{"compound": "P2RhZr6", "space_group": "P-62m", "method": "DFT-r2SCAN", "Vzz(Rh) [×10²¹ V/m²]": 17.8, "Rh-site field-gradient asymmetry parameter": 0.00, "Vzz(P) [×10²¹ V/m²]": -0.20, "P-site field-gradient asymmetry parameter": 0.00}
{"compound": "Co6Ge6Ti", "space_group": "P6/mmm", "method": "DFT-r2SCAN", "Vzz(Ti) [×10²¹ V/m²]": -4.48, "Ti-site field-gradient asymmetry parameter": 0.00, "absolute value of the nuclear quadrupole coupling constant of titanium [MHz]": 26.7, "highest Ti NQR frequency [MHz]": 5.73, "Vzz(Co) [×10²¹ V/m²]": 1.76, "Co-site field-gradient asymmetry parameter": 0.53}
{"compound": "Li3Al(BO3)2", "space_group": "P-1", "method": "DFT-r2SCAN", "Vzz(Al) [×10²¹ V/m²]": -1.78, "Al-site field-gradient asymmetry parameter": 0.71, "absolute value of the nuclear quadrupole coupling constant of aluminum [MHz]": 6.30, "highest Al NQR frequency [MHz]": 1.75}
{"compound": "Ag2GaZn2", "space_group": "P4/mbm", "method": "DFT-r2SCAN", "Vzz(Ag) [×10²¹ V/m²]": 5.23, "Ag-site field-gradient asymmetry parameter": 0.20, "Vzz(Zn) [×10²¹ V/m²]": 5.56, "Zn-site field-gradient asymmetry parameter": 0.24, "absolute value of the nuclear quadrupole coupling constant of zinc [MHz]": 16.4, "highest Zn NQR frequency [MHz]": 4.87}
{"compound": "NTaTi", "space_group": "P4/mmm", "method": "DFT-r2SCAN", "Vzz(Ti) [×10²¹ V/m²]": 1.78, "Ti-site field-gradient asymmetry parameter": 0.00, "absolute value of the nuclear quadrupole coupling constant of titanium [MHz]": 10.6, "highest Ti NQR frequency [MHz]": 2.28, "Vzz(Ta) [×10²¹ V/m²]": -10.3, "Ta-site field-gradient asymmetry parameter": 0.00}
{"compound": "Sc2Ni3Si5", "space_group": "Ibam", "method": "DFT-r2SCAN", "Vzz(Sc) [×10²¹ V/m²]": 1.69, "Sc-site field-gradient asymmetry parameter": 0.96, "absolute value of the nuclear quadrupole coupling constant of scandium [MHz]": 9.00, "highest Sc NQR frequency [MHz]": 1.74}
{"compound": "Sc4Sb3P", "space_group": "Cmmm", "method": "DFT-r2SCAN", "Vzz(P) [×10²¹ V/m²]": 0.28, "P-site field-gradient asymmetry parameter": 0.60}
{"compound": "BrILiTl", "space_group": "P6_3mc", "method": "r²SCAN+rVV10", "Vzz(Li) [×10²¹ V/m²]": -0.054, "Li-site field-gradient asymmetry parameter": 0.00, "absolute value of the nuclear quadrupole coupling constant of lithium [MHz]": 0.052, "highest Li NQR frequency [MHz]": 0.026, "Vzz(Tl) [×10²¹ V/m²]": -2.77, "Tl-site field-gradient asymmetry parameter": 0.00}
{"compound": "O8P2SnSrZn", "space_group": "P-1", "method": "DFT-r2SCAN", "Vzz(Sr) [×10²¹ V/m²]": 8.02, "Sr-site field-gradient asymmetry parameter": 0.80, "absolute value of the nuclear quadrupole coupling constant of strontium [MHz]": 59.1, "highest Sr NQR frequency [MHz]": 9.33, "Vzz(Zn) [×10²¹ V/m²]": 6.43, "Zn-site field-gradient asymmetry parameter": 0.47}
{"compound": "Cs2PaAt6", "space_group": "Fm-3m", "method": "r²SCAN+rVV10", "Vzz(Cs) [×10²¹ V/m²]": 0.00, "Vzz(At) [×10²¹ V/m²]": 16.1, "At-site field-gradient asymmetry parameter": 0.00}
{"compound": "CoGeTi", "space_group": "P-62m", "method": "DFT-r2SCAN", "Vzz(Ti) [×10²¹ V/m²]": 1.18, "Ti-site field-gradient asymmetry parameter": 0.58, "absolute value of the nuclear quadrupole coupling constant of titanium [MHz]": 7.04, "highest Ti NQR frequency [MHz]": 1.45, "Vzz(Ge) [×10²¹ V/m²]": 5.81, "Ge-site field-gradient asymmetry parameter": 0.64}
{"compound": "Ba4BrIN2", "space_group": "R-3m", "method": "r²SCAN+rVV10", "Vzz(N) [×10²¹ V/m²]": 0.87, "N-site field-gradient asymmetry parameter": 0.00, "absolute value of the nuclear quadrupole coupling constant of nitrogen [MHz]": 0.432, "highest N NQR frequency [MHz]": 0.324, "Vzz(I) [×10²¹ V/m²]": 14.3, "I-site field-gradient asymmetry parameter": 0.00}
{"compound": "Cu2HfS2Te", "space_group": "C2/m", "method": "DFT-r2SCAN", "Vzz(Hf) [×10²¹ V/m²]": 11.7, "Hf-site field-gradient asymmetry parameter": 0.71, "absolute value of the nuclear quadrupole coupling constant of hafnium [MHz]": 950, "highest Hf NQR frequency [MHz]": 193, "Vzz(Te) [×10²¹ V/m²]": -10.7, "Te-site field-gradient asymmetry parameter": 0.77}
{"compound": "KNaS3Sn", "space_group": "Cmcm", "method": "r²SCAN+rVV10", "Vzz(K) [×10²¹ V/m²]": -0.35, "K-site field-gradient asymmetry parameter": 0.66, "absolute value of the nuclear quadrupole coupling constant of potassium [MHz]": 0.507, "highest K NQR frequency [MHz]": 0.271, "Vzz(Na) [×10²¹ V/m²]": 0.77, "Na-site field-gradient asymmetry parameter": 0.43}
{"compound": "wurtzite-stannite Ag2GeS4Zn", "method": "DFT-r2SCAN", "Vzz(Ag) [×10²¹ V/m²]": 5.21, "Ag-site field-gradient asymmetry parameter": 0.81, "Vzz(Zn) [×10²¹ V/m²]": 1.50, "Zn-site field-gradient asymmetry parameter": 0.61, "absolute value of the nuclear quadrupole coupling constant of zinc [MHz]": 4.41, "highest Zn NQR frequency [MHz]": 1.25}
{"compound": "Ga2PdSc", "space_group": "Pnma", "method": "DFT-r2SCAN", "Vzz(Sc) [×10²¹ V/m²]": 1.26, "Sc-site field-gradient asymmetry parameter": 0.31, "absolute value of the nuclear quadrupole coupling constant of scandium [MHz]": 6.68, "highest Sc NQR frequency [MHz]": 1.42, "Vzz(Pd) [×10²¹ V/m²]": -3.44, "Pd-site field-gradient asymmetry parameter": 0.49}